At the PET-OMat-S (machine-learned potential) level, Pd7Pb (Fm-3m) shows a volume of the conventional unit cell (32 atoms) of 521.6 Å³ and a volume per atom of 16.30 Å³.
At the DFT (PBE) level, WRuO4 (Cmmm) shows a volume of the conventional unit cell (Z = 2) of 132.8 Å³ and a volume per atom of 11.07 Å³.
According to r²SCAN+rVV10, ZnGaAlTe2Se2 (P1, #1) has a volume of the conventional unit cell of 189.0 Å³ and a number of formula units Z of 1.
At the r2SCAN meta-GGA level, Rb3PbF6 (P2_1/c, #14) shows a volume of the conventional unit cell (20 atoms) of 427.4 Å³.
At the r2SCAN meta-GGA level, ZrWNb2N4 (P3m1) shows a volume of the conventional unit cell (Z = 1) of 86.54 Å³.
According to r2SCAN meta-GGA, KHfO3 (C2/c) has a volume of the conventional unit cell (40 atoms) of 650.3 Å³ and a volume per atom of 16.26 Å³.
At the DFT (PBEsol) level, LaAgBi2 (P4/nmm) shows a volume of the conventional unit cell (8 atoms) of 217.4 Å³.
According to r²SCAN+D3(BJ), YRh (P6_3/mmc, #194) has a volume of the conventional unit cell of 86.87 Å³ and a number of formula units Z of 2.